InScS$_2$ (R$\bar{3}$m) by HSE => cell volume V (hexagonal axes, 12 atoms) 273.1 Å³
CdGaON (Pca21) by r²SCAN => volume of the unit cell (Z = 4) 215.2 Å³
Sb$_2$Te$_3$ (R$\bar{3}$m) by LDA => volume of the conventional unit cell (hexagonal axes, 15 atoms) 470.0 Å³
ZnAu$_2$Sr$_2$Si$_5$ (Amm2) by LDA => unit cell volume 377.2 Å³, number of formula units Z 2